{"formula": "monoclinic CsTeSe3", "sg": "P21/c, monoclinic", "case": "O_Se center, Wyckoff 4e, fractional coordinates (0.12, 0.6, 0.47), defect formation energy minimized over allowed chemical potentials", "xc": "r2SCAN+rVV10 with HSE06 band edges", "remark": "further charges may be stable", "formation energy with the Fermi level at midgap [eV]": 1.13}